Calculated properties

crystal	space group	case	theory	remark	result
Ti4MoN5	I4/mmm	-	SevenNet-0 (machine-learned potential)	-	volume per atom 9.7 Å^3/atom
InGaZnO4 glass	-	Mn replacing Ga (MnGa), mean over sites	hybrid DFT (HSE06)	this method failed its lab check; a learned potential made the glass; often metastable	charge-state transition level (0/1−) referenced to the VBM 2.87 eV; charge-state transition level (0/1−) under the CBM -0.18 eV
Ti3Nb	I4/mmm	-	PET-OMAD-S (machine-learned potential)	doubtful: it relaxed to a cell whose proportions differ from the given one's by over 8%; without LO-TO splitting	maximum zone-center phonon frequency (no LO-TO splitting) 267 cm^-1
Al4Zn2La3	C2/m	-	DFT (r2SCAN)	-	stiffness coefficient c11 110 GPa; stiffness coefficient c12 38.7 GPa; stiffness coefficient c13 21.7 GPa; stiffness coefficient c22 144 GPa; stiffness coefficient c23 31.4 GPa; stiffness coefficient c33 124 GPa